First-principles data

| crystal | space group | case | theory | energy in RPBE above the mixture of its competing phases [meV per atom] |
|---|---|---|---|---|
| Br1 K1 O3 | No. 160 | compare: mixture | RPBE against the same mixture | 197 |
| Li2PtBi | F-43m | compare: mixture | RPBE against the same mixture | -5 |
| MgO2 | Pa-3 | compare: mixture | RPBE against the same mixture | 171 |